BaSrZnIn (F-43m)
functional: DFT-r2SCAN
energy above hull: 58 meV/atom
cohesive energy: 2.27 eV/atom
states at Fermi level: 0.90 per eV per atom
unenhanced Sommerfeld coefficient: 8.48 mJ/(mol K²)
density: 4.90 g/cm³

Y8C3Te2 (P-1)
functional: DFT-r2SCAN
energy above hull: 69 meV/atom
cohesive energy: 5.37 eV/atom
states at Fermi level: 0.52 per eV per atom
unenhanced Sommerfeld coefficient: 15.9 mJ/(mol K²)
density: 4.97 g/cm³
formation energy with spin-orbit coupling: -0.721 eV/atom

CePt₂Al₂ (P4/nmm)
functional: DFT-r2SCAN
energy above hull: 0.0 meV/atom
cohesive energy: 5.68 eV/atom
states at Fermi level: 0.78 per eV per atom
unenhanced Sommerfeld coefficient: 9.15 mJ/(mol K²)
density: 10.2 g/cm³
formation energy with spin-orbit coupling: -1.160 eV/atom

Sr₂Ru₇B₈ (P4₂/m)
functional: DFT-r2SCAN
energy above hull: 0.0 meV/atom
cohesive energy: 6.15 eV/atom
states at Fermi level: 0.28 per eV per atom
unenhanced Sommerfeld coefficient: 11.4 mJ/(mol K²)
density: 7.64 g/cm³